DFT results

r2SCAN+rVV10 predicts that Ta0.71Si0.24Ga0.05O2.33 glass (remark: a learned potential made the glass) has a phonon entropy at 300 K of 2.30 k_B per atom and a zero-point energy (ZPE) of 79.0 meV per atom. r2SCAN predicts that LaAgIn (P-62m) has an energy above hull (E_hull) of 26 meV per atom, a crystal binding energy relative to isolated atoms of 3.59 eV/atom, a D(EF) of 0.57 per eV per atom, an unrenormalised electronic heat capacity coefficient of 3.99 mJ/(mol K²) and a crystal density of 7.73 g/cm^3.